First-principles data

| Crystal | Symmetry | Functional | Result |
|---|---|---|---|
| LaRhAs2 | #166 | r2SCAN | energy above hull 91 meV/atom; cohesive energy 4.89 eV/atom; states at Fermi level 0.05 per eV per atom; unenhanced Sommerfeld coefficient 0.44 mJ/(mol K²); density 7.87 g/cm³ |
| Ti4MoC5 | #194 | r2SCAN, quasi-harmonic to first order, at constant pressure, with the electrons' part, if any | heat capacity at constant pressure at 300 K by r2SCAN 173 J/(mol K) |
| SrPtBi3 | #31 | r2SCAN+rVV10 | energy above hull 97 meV/atom; cohesive energy 3.62 eV/atom; states at Fermi level 0.42 per eV per atom; unenhanced Sommerfeld coefficient 4.95 mJ/(mol K²); density 10.14 g/cm³; formation energy with spin-orbit coupling -0.434 eV/atom |
| Pd3Ag | #65 | r2SCAN | energy above hull 5 meV/atom; cohesive energy 3.83 eV/atom; states at Fermi level 0.98 per eV per atom; unenhanced Sommerfeld coefficient 9.24 mJ/(mol K²); density 11.48 g/cm³ |